Simulation summary

crystal  symmetry  system  functional  remark  result
Zr3AlN  Cmcm  dilute Co solute  DFT-r2SCAN  it replaces Al  ΔH_soln (at solute saturation) 0.64 eV; solute misfit volume -4.9 Å³ per solute atom; solute magnetic moment 1.6 μB
Al1 Cu1 Y1  #189  dilute solid solution of sulfur  DFT-r2SCAN  it replaces Cu  ΔH_soln (at solute saturation) 1.20 eV; solute misfit volume 0.4 Å³ per solute atom